Calculated properties

Q: What does AMSET without the carriers' screening of phonons (r²SCAN's bands fitted to HSE06's, with spin-orbit coupling) give for ordered NaIn₀.₅Ga₀.₅Ge₂ [Cc, monoclinic] (temperature: 600, bands: hse06, carriers: holes, doping: 19)?
A: The AMSET hole drift mobility at T = 600 K is 88 cm²/(V s), the AMSET hole mobility along the second-best axis at 600 K is 107 cm²/(V s), the relative contribution of polar optical phonons to hole scattering in the pure crystal at 600 K is 90 %, the inverse hole lifetime due to polar phonons in the impurity-free crystal at 600 K is 37.0 per ps, the hole drift mobility μ computed using AMSET at a carrier density of 10¹⁹ cm⁻³ and 600 K is 73 cm²/(V s) and the AMSET-predicted p-type electrical conductivity at a carrier density of 10¹⁹ cm⁻³ and T = 600 K is 118 S/cm.

Q: What does AMSET without the carriers' screening of phonons (r²SCAN's bands fitted to HSE06's, with spin-orbit coupling) give for Bi1 Ni1 Rh3 Te3 Y4 [R3m, rhombohedral] (temperature: 600, bands: hse06, carriers: holes, doping: 19)?
A: The AMSET hole drift mobility at T = 600 K is 266 cm²/(V s), the AMSET hole mobility along the second-best axis at 600 K is 310 cm²/(V s), the relative contribution of polar optical phonons to hole scattering in the pure crystal at 600 K is 96 %, the inverse hole lifetime due to polar phonons in the impurity-free crystal at 600 K is 25.0 per ps, the hole drift mobility μ computed using AMSET at a carrier density of 10¹⁹ cm⁻³ and 600 K is 186 cm²/(V s) and the AMSET-predicted p-type electrical conductivity at a carrier density of 10¹⁹ cm⁻³ and T = 600 K is 298 S/cm.

Q: What does AMSET without the carriers' screening of phonons (r²SCAN's bands fitted to HSE06's, with spin-orbit coupling) give for stannite-type CuZn₂GaSe₄?
A: The AMSET hole drift mobility at T = 600 K is 20 cm²/(V s), the maximum p-type power factor at 600 K from AMSET is 16.8 μW/(cm K²), the AMSET thermopower at 600 K for 10¹⁹ cm⁻³ hole doping is 417 μV/K, the dimensionless figure of merit at 600 K, optimized over hole concentration, for an assumed phonon thermal conductivity is 0.58, the AMSET hole mobility along the second-best axis at 600 K is 19 cm²/(V s) and the inverse hole lifetime due to polar phonons in the impurity-free crystal at 600 K is 108.1 per ps.

Task: estimate the AMSET without the carriers' screening of phonons (r²SCAN's bands fitted to HSE06's, with spin-orbit coupling) result for ordered CdSiAs₀.₅P₁.₅ [C2, monoclinic].
Answer: AMSET hole drift mobility at T = 600 K 57 cm²/(V s), maximum p-type power factor at 600 K from AMSET 23.7 μW/(cm K²), AMSET thermopower at 600 K for 10¹⁹ cm⁻³ hole doping 369 μV/K, dimensionless figure of merit at 600 K, optimized over hole concentration, for an assumed phonon thermal conductivity 0.69, AMSET hole mobility along the second-best axis at 600 K 49 cm²/(V s) and inverse hole lifetime due to polar phonons in the impurity-free crystal at 600 K 51.3 per ps